tetragonal Ba2Ca2Zn [I4/mmm, tetragonal] | r²SCAN | reflectance dip wavelength 480 nm | dip reflectance 43 %
orthorhombic arsenic pentoxide, oxygen-site sulfur, Wyckoff site 4a, x = 0.21, y = 0.22, z = 0.25 | r2SCAN with HSE06 band edges | (+/0) charge transition level above the VBM 1.32 eV | (+/0) charge transition level below the CBM 2.44 eV
WOBr4 [I4], -2.25% biaxial strain in the (001) plane, other dimensions held | GLLB-SC | calculated smallest direct gap 1.740 eV
baddeleyite-type hafnium oxide, nitrogen–titanium defect pair (N_i–Ti_Hf) | HSE (remark: Ti_Hf–N_i(+5) may not be converged; Ti_Hf–N_i can rearrange into a lower defect) | (5+/3+) charge transition level above the VBM 0.32 eV | (5+/3+) charge transition level below the CBM 5.37 eV
NaBi2TaO6 [R3], +1.5% biaxial strain in the (10-10) plane | r²SCAN | length of lattice vector c 14.86 angstrom | mass density 8.192 g/cm³ | avg. NN distance rNN 2.080 angstrom | distance from oxygen to the closest atom in its first coordination shell 1.911 angstrom | largest O–ligand distance in the first coordination shell 2.429 angstrom | out-of-plane strain normal to (10-10) -1.388 %
Ta5V [Cmmm], +0.75% biaxial strain in the (010) plane | SevenNet-l3i5 (machine-learned potential) | average volume per atom 17.6 Å3/atom
tetragonal ZrTiAs(114) slab [I4/mmm, tetragonal] | r2SCAN+rVV10 | surface energy 2.14 J/m²
r-BN [R3m], +1.5% shear strain between [1-100] and [11-20] | GFN1-xTB (tight binding) | energy relative to the unstrained structure 1.947 meV per atom | shear stress component 4.497 GPa